| crystal | space group | theory | cell volume V [Å³] | number of formula units Z | volume per atom [Å³] |
|---|---|---|---|---|---|
| Al₂HfSc₅ | Pbam | DFT (r2SCAN) | 344.5 | 2 | 21.53 |